DFT results

[r²SCAN+rVV10] LiAgAl₂Te₄ (lithium silver aluminum telluride) (space group I-4, tetragonal): n-type DOS effective mass = 0.33 m_e, effective density of states in the conduction band at room temperature = 4.8e+18 cm^-3, splitting between the lowest and second-lowest conduction bands = 0.05 eV, effective hole mass = 0.78 m_e, mh* (DOS) = 0.97 m_e, valence band effective density of states Nv at room temperature = 2.4e+19 cm^-3
[r²SCAN with HSE06 band edges] HgBeS₂ (mercury beryllium sulfide) (space group Pna2₁, orthorhombic), Li_{Be} defect, in the growth that favours it most (remark: further charges may be stable): formation energy at the VBM for charge state +1 = 0.61 eV, formation energy at the VBM for charge state -1 = 1.52 eV
[hybrid DFT (HSE06)] NiGa₂O₄ (nickel gallium oxide) (space group Cm, monoclinic): magnitude of the largest Ni magnetic moment within atomic spheres = 1.70 Bohr magnetons
[r²SCAN + SOC] Sn2SeS (space group Pmn21) (remark: The undoped crystal's own electrons and holes change the coefficient by 10 μV/K or more up to 10¹⁸ per cm³ at 900 K, and the second set's often at heavier doping and lower temperature too. Those values hang on the gap, and on giving electrons and holes the same relaxation time. r2SCAN usually makes a gap too narrow. HSE06 gives these bands a gap of 1.01 eV): σ/τ at zero doping and T = 600 K = 0.0019 ×10¹⁸ per Ω m s, σ/τ at zero doping and T = 900 K = 0.054 ×10¹⁸ per Ω m s
[DFT (r2SCAN)] ZrTaHf₆ intermetallic (space group Amm2, orthorhombic): bulk modulus K = 112 GPa
[hybrid DFT (HSE06)] VAg₃Se₃S (space group R3m, rhombohedral), (02-21) slab, terminated by 3 Ag over Se, from the bulk band edges: E_vac − E_VBM = 6.44 eV
[DFT (r2SCAN)] Cs₂SnW₃O₁₂ (cesium tin tungsten oxide) (space group C2, monoclinic): Vzz(Cs) = -2.26 ×10²¹ V/m², η of the EFG at Cs = 0.19, magnitude of e²qQ/h at the Cs site = 0.187 MHz, Cs NQR frequency ν_NQR (highest line) = 0.040 MHz, Vzz(Sn) = -2.00 ×10²¹ V/m², η of the EFG at Sn = 0.19
[DD-RSH-CAM] γ-TeO₂, V_{O} defect, site 4a at 0.23 0.36 0.54 (remark: further charges may be stable): (0/+2) level relative to the valence band maximum = 2.53 eV, (0/+2) level's depth below the conduction band minimum = 2.65 eV
[DFT (r2SCAN)] YSc₂Al₂ intermetallic (space group Cmcm, orthorhombic): bare intraband plasma frequency ħω_p = 2.75 eV, minimum unscreened ħω_p over polarizations = 1.93 eV, energy of the lowest-lying plasmon = 13.58 eV, −Re(ε)/Im(ε) at a wavelength of 633 nm = 0.01, αs (opaque sample) = 43 %, VLT (10 nm film) = 20 %
[hybrid DFT (HSE06)] C₆H₄N₄O₃Zn (space group P2₁/c, monoclinic): calculated electronic band gap of a single layer = 4.17 eV
[r²SCAN+rVV10] C₃H₁₀N₁₀O (space group P-1, triclinic): electron effective mass m* along a direction tilted 3° from the reciprocal axis a* = 3.8 m_e, electron effective mass at 6° from the normal to the ac plane = 4.4 m_e, effective mass of electrons at an angle of 6° to the crystallographic c axis = 14 m_e
[r²SCAN+rVV10 and r²SCAN] SnBF₅ (space group Cc, monoclinic) (remark: signs depend on the cell's orientation): piezoelectric stress constant (e31) = -0.30 C/m2, piezoelectric stress constant (e32) = -0.03 C/m2, piezoelectric stress constant (e33) = 0.10 C/m2, piezoelectric stress constant (e35) = -0.05 C/m2
[r²SCAN+rVV10] C₂H₇GdO₈S (space group P-1, triclinic): Vzz(Gd) = 5.52 ×10²¹ V/m², η of the EFG at Gd = 0.48, magnitude of e²qQ/h at the Gd site = 170 MHz, Gd NQR frequency ν_NQR (highest line) = 88.0 MHz, Vzz(S) = -1.02 ×10²¹ V/m², η of the EFG at S = 0.91
[r²SCAN+rVV10 shifted to the HSE06 gap] C₄H₆N₂O₆ (space group P-1, triclinic): principal refractive index at 589 nm (63° from b) = 1.49, n(589 nm) at 37° from c = 1.73, n(589 nm) at 29° from the a axis = 1.80
[HSE06 + SOC] InAgTeS₄ (space group Imma, orthorhombic), valence-band holes: highest power factor normalised by the relaxation time at room temperature = 26 ×10¹⁰ W/(m K² s), highest power factor normalised by the relaxation time at 600 K = 46 ×10¹⁰ W/(m K² s), highest power factor normalised by the relaxation time at 900 K = 54 ×10¹⁰ W/(m K² s)
[DFT (r2SCAN)] L21 AlNi₂V, (110) slab, 8.1 Å film: work function φ = 4.61 eV